DFT results

With r²SCAN, we obtain for ZrTi5Co6 (space group Cmmm) a convex hull distance ΔE_hull of 23 meV per atom, an energy of cohesion of 5.16 eV/atom, a density of states at the Fermi level of 0.57 per eV per atom, a bare Sommerfeld coefficient of 16.1 mJ/(mol K²) and a calculated density of 6.82 g/cm^3.